Calculated properties

4H-SiC in P63mc, As on Si's site next to Ti on Si's site / HSE06 / complex binding energy (isolated defects minus complex) for Fermi energy at the valence band edge: -0.03 eV / complex binding energy (isolated defects minus complex) for Fermi energy at mid-gap: -0.03 eV / complex binding energy (isolated defects minus complex) for Fermi energy at the conduction band edge: 0.50 eV / complex binding energy (isolated defects minus complex) for neutral pair from neutral constituents: 0.62 eV
Cs₂P₃Se₆ in P2₁/c / r²SCAN+rVV10 / energy spacing of the two uppermost valence bands: 0.00 eV
Y₄SnSe₂S in Imma / r²SCAN+rVV10 / resistivity × MFP, worst axis: 29.4 ×10⁻¹⁶ Ω m²
(NH₄)₂Ni(H₂P₂O₇)₂·2H₂O in P1̄ / r²SCAN+U+rVV10 / site-resolved magnetic moment (Ni): 1.74 μ_B
RaAu₂F₈ in I4̄ / r2SCAN / energy above the convex hull: 0.0 meV per atom / atomization energy per atom: 3.48 eV/atom / ρ_calc: 6.84 g cm⁻³ / formation energy with SOC: -2.109 eV/atom
Ag₂HgSiSe₃S in Cm / an optimally tuned hybrid with spin-orbit coupling / computed bandgap energy: 1.37 eV
V₂ZnSi₃ in C2 / r2SCAN / E_hull (compound itself excluded from the hull): 60 meV per atom
W₃Mo₄Cr in P4/mmm / r2SCAN / interband part of Im ε(ω) at a photon energy of 0.5 eV: 84 / interband part of Im ε(ω) at a photon energy of 0.75 eV: 41 / interband part of Im ε(ω) at a photon energy of 1 eV: 30 / interband part of Im ε(ω) at a photon energy of 1.25 eV: 26 / interband part of Im ε(ω) at a photon energy of 1.5 eV: 26 / interband part of Im ε(ω) at a photon energy of 2 eV: 28
In₃Sn in Immm / r2SCAN / reflectance (λ = 450 nm): 89 % / reflectance (λ = 550 nm): 88 % / reflectance (λ = 633 nm): 87 % / reflectance (λ = 650 nm): 87 %
RbCrP₂O₅S₂ in C2 / r2SCAN / distance between the nearest phosphorus and oxygen atoms: 1.52 Å / distance between the nearest chromium and oxygen atoms: 1.99 Å / distance between the nearest phosphorus and sulfur atoms: 2.01 Å / distance between the nearest rubidium and oxygen atoms: 3.24 Å
MgCdSn₂P₄ in I4̄ / Boltzmann equation in r²SCAN+rVV10 / fractional contribution of intermode tunnelling to κph at T = 300 K from the phonon Boltzmann equation in r2SCAN: 0.34 % / ratio of maximum to minimum directional lattice thermal conductivity at 300 K from the Boltzmann transport equation with the r2SCAN functional: 1.00 / lattice contribution to the thermal conductivity along the least conducting axis at 300 K, calculated by solving the BTE with the r²SCAN functional: 14.57 W m-1 K-1 / mean fractional phonon linewidth at T = 300 K from r²SCAN Boltzmann transport calculations: 0.59 % / direction-averaged lattice contribution to the thermal conductivity at 300 K from Boltzmann transport theory at the r2SCAN level: 14.57 W m-1 K-1
C₁₀H₆Cl₄O₂P₂ in P2₁ / r²SCAN+rVV10 / formation energy per atom: -0.39 eV/atom
CsCl-type RhGa / HSE06 with spin–orbit coupling / 300 K conductivity-to-relaxation-time ratio (undoped): 600 ×10¹⁸ per Ω m s / 600 K conductivity-to-relaxation-time ratio (undoped): 600 ×10¹⁸ per Ω m s / 900 K conductivity-to-relaxation-time ratio (undoped): 600 ×10¹⁸ per Ω m s
Sr₃TaP₃O in Pnma / r²SCAN+rVV10 / one-dimensional r.m.s. amplitude of vibration of strontium atoms at 0 K: 0.043 Å / one-dimensional r.m.s. amplitude of vibration of tantalum atoms at 0 K: 0.031 Å / one-dimensional r.m.s. amplitude of vibration of phosphorus atoms at 0 K: 0.053 Å / one-dimensional r.m.s. amplitude of vibration of oxygen atoms at 0 K: 0.056 Å
ZnHPO₄·H₂O in P1̄ / r²SCAN+rVV10 / elastic shear modulus: 18 GPa / Young's modulus: 45 GPa
CuHg₂AlTe₄ in Pmn2₁, (100) facet, top layer Hg₂Te₂, then CuAlTe₂, from the bulk band edges / HSE06 / VBM depth below vacuum: 5.16 eV
Fe₂PtCu₈ in C2/m / EAM (force field) (remark: without LO-TO splitting) / highest Γ-point phonon frequency: 276 cm⁻¹
La₂Ag₅Ga₃ in Ibam / r2SCAN / 5d-projected local density of states at the Fermi level per eV per lanthanum atom: 1.10 / 4f-projected local density of states at the Fermi level per eV per lanthanum atom: 0.11 / 4d-projected local density of states at the Fermi level per eV per silver atom: 0.083 / 4s-projected local density of states at the Fermi level per eV per gallium atom: 0.052 / 4p-projected local density of states at the Fermi level per eV per gallium atom: 0.81
Ruddlesden-Popper Sr₃Mn₂O₇, neutral vacancy on the oxygen sublattice (site 3 of 3), 48-atom cell, from the pure elements / r2SCAN (remark: not the ground state) / defect formation energy: 2.29 eV
Sc₄InAl₂N₇ in R3m / PBEsol / computed smallest direct gap: 1.598 eV
C₁₁H₁₀BrNO₂ in P2₁ / r²SCAN+rVV10 / m*_DOS (electrons): 6.7 m_0 / electron effective density of states (Nc) at 300 K: 4.4e+20 cm^-3 / energy difference between the first and second conduction bands: 0.00 eV / hole effective mass mh*: 6.8 m_0 / hole density-of-states effective mass: 7.3 m_0 / effective valence band density of states (300 K): 5e+20 cm^-3
Ca₂HfS₄ in Cmmm, at 600 K / r2SCAN / phonon frequency at 50% of cumulative κ_lat (grain size 100 nm): 82 cm⁻¹ / phonon frequency at 90% of cumulative κ_lat (grain size 100 nm): 191 cm⁻¹
Ti₄In₃Al in P4/mmm / r2SCAN / d ln μ/d ln V of the magnetic moment μ: 2.56 / bulk modulus of elasticity: 102 GPa
SrPdSi in P213 / r2SCAN / Vzz at the Sr nucleus: -1.50 ×10²¹ V/m² / ηQ(Sr): 0.00 / abs(CQ) for Sr: 11.1 MHz / max. NQR freq. (Sr): 1.85 MHz / Vzz at the Si nucleus: 3.11 ×10²¹ V/m² / ηQ(Si): 0.00